* MnTaTe$_{2}$ in No. 64: r2SCAN+rVV10 shortest Mn–Te distance 2.60 Å, shortest Mn–Ta distance 2.67 Å
* Fe$_{3}$P$_{6}$O$_{20}$ in No. 20: r2SCAN+U magnetic polarization J 0.17 T
* HfNbFe$_{4}$ in No. 216, double counting: fixed, bands: r2scan, kelvin: 600: r2SCAN+DMFT at 600 K with a fixed double counting, paramagnetic charge gap of the paramagnetic DMFT solution 0.0 eV, DMFT long-time local moment along one axis in the paramagnetic state, maximum over sites 0.71 μB, maximum DMFT instantaneous local moment √⟨m_z²⟩ 1.94 μB
* KAgC$_{2}$ (1 1 0) surface in No. 123, film 14.9 angstroms in thickness: PBEsol surface formation energy 0.15 J/m2
* interfacial Ga_Si in the abrupt model of SiO$_{2}$ on Si(001), 1.69·10¹⁴ at./cm²: r²SCAN (remark: a nearly equal site gives another shift; includes band bending; an idealized interface; this method failed its lab check) electron potential energy step due to the dopant, SiO$_{2}$ side minus Si side 0.29 eV
* CrB-type YGe in Cmcm: r²SCAN net spin moment 0.00 μ_B/atom
* In$_{3}$AlAs$_{4}$ in No. 215: r2SCAN+rVV10 constant-volume specific heat (Cv, 298 K) 0.278 J g⁻¹ K⁻¹
* KNb3O8 in Cmcm, Ba on K's site, in the growth that favours it most: r2SCAN with HSE06 band edges (remark: further charges may be stable) formation energy at the VBM for charge state +1 -3.62 eV
* ZnPdF6 in R-3: r²SCAN bulk/shear modulus ratio 1.41, longitudinal wave speed c$_{L}$ 4.07 km s⁻¹, speed of sound (transverse waves) 2.46 km s⁻¹, average sound velocity 2.71 km s⁻¹, Debye temperature θ$_{D}$ 352 K, amorphous limit of the lattice thermal conductivity 0.95 W/(m K)
* Ti$_{2}$Ta$_{3}$B$_{6}$ in No. 65: PBEsol shear modulus 231 GPa, Young's modulus of elasticity 543 GPa
* Co$_{4}$Ga$_{3}$Ge in No. 146: r2SCAN with spin–orbit coupling magnetic anisotropy energy density 0.27 MJ/m³, anisotropy energy E$_{ani}$ 0.042 meV per magnetic atom, μ₀H_a 1.8 T, hardness parameter κ 1.55, upper bound on (BH)_max 29 kJ/m³, spin-only saturation magnetization μ₀M_s 0.38 T
* Pd$_{6}$AuZn$_{2}$ in No. 136: r²SCAN N_4d(E$_{F}$) of Pd in states/(eV·Pd atom) 0.59, N_5d(E$_{F}$) of Au in states/(eV·Au atom) 0.10, N_3d(E$_{F}$) of Zn in states/(eV·Zn atom) 0.004
* amorphous SiO2, S on Si's site, mean over sites: HSE06 (remark: this method failed its lab check; a learned potential made the glass; HSE06 spreads holes too much in silica) (2+/0) level relative to the valence band maximum 2.56 eV, (2+/0) level's depth below the conduction band minimum 4.94 eV
* TmRuB2 in Pnma: r²SCAN imaginary part of the interband dielectric function at 0.5 eV 45, imaginary part of the interband dielectric function at 0.75 eV 22, imaginary part of the interband dielectric function at 1 eV 17, imaginary part of the interband dielectric function at 1.25 eV 18, imaginary part of the interband dielectric function at 1.5 eV 23, imaginary part of the interband dielectric function at 2 eV 22
* Si2N2O in Cmc21, B on Si's site next to B on Si's site: HSE06 (remark: the host may rearrange around B_Si–B_Si(+1)) binding energy (> 0 is attractive) for (B$_{\mathrm{Si}}$–B$_{\mathrm{Si}}$)$^{+}$ from B$_{\mathrm{Si}}^{0}$ + B$_{\mathrm{Si}}^{+}$ 2.06 eV
* MgSnP, thin film exposing the (10$\bar{1}$1) face, ~8 Å thick, indexed on the ordered crystal's axes, outermost Sn replaced by Pb: LDA density of states N(E) averaged over approximately E$_{F}$ ± 0.2 eV 0.498 states/eV per atom